## Sr2CrVO6 (Fm-3m, cubic)
PBE+U results
unit cell volume: 474.8 Å³
number of formula units Z: 4
volume per atom: 11.87 Å³

## SmBi2O4Cl (P4/mmm, tetragonal)
GGA-PBE results
unit cell volume (Z = 1): 142.0 Å³